PBEsol predicts that BeCu2SiS4 (space group Ama2) has a volume of the conventional unit cell (Z = 4) of 524.1 Å³ and a volume per atom of 16.38 Å³. PBEsol gives Sc3CuPt (space group P2/m, monoclinic) a volume of the conventional unit cell of 195.4 Å³, a number of formula units Z of 2 and a volume per atom of 19.54 Å³. PBEsol predicts that Sr2InO4 (space group I4/mmm) has a volume of the conventional unit cell (14 atoms) of 212.7 Å³ and a volume per atom of 15.19 Å³. PBE gives Au2CuSn (space group P21/m, monoclinic) a volume of the conventional unit cell (8 atoms) of 148.0 Å³ and a volume per atom of 18.50 Å³. r2SCAN+D4 gives SiPH4I3 (space group P1, triclinic) a volume of the conventional unit cell of 212.0 Å³ and a number of atoms in the cell of 9. r2SCAN+rVV10 gives NbOBr2 (space group P-1, triclinic) a volume of the conventional unit cell (8 atoms) of 182.6 Å³. HSE06+D3 gives InAl4BiSb4 (space group R3m, rhombohedral) a volume of the conventional unit cell (hexagonal axes) of 888.6 Å³, a number of formula units Z of 3 and a volume per atom of 29.62 Å³. r2SCAN gives PdPo (space group P63/mmc, hexagonal) a volume of the conventional unit cell of 93.96 Å³ and a number of formula units Z of 2. r2SCAN gives MgBeO2 (space group P3m1, trigonal) a volume of the conventional unit cell (Z = 1) of 33.92 Å³. PET-OMAD-S (machine-learned potential) gives SrMg3Se4 (space group Pm-3m, cubic) a volume of the conventional unit cell (8 atoms) of 185.6 Å³. r2SCAN gives PbLaS2F (space group P4/nmm) a volume of the conventional unit cell (Z = 2) of 243.0 Å³. r2SCAN gives CsAgCl3 (space group I4/mmm, tetragonal) a volume of the conventional unit cell (20 atoms) of 556.4 Å³ and a volume per atom of 27.82 Å³.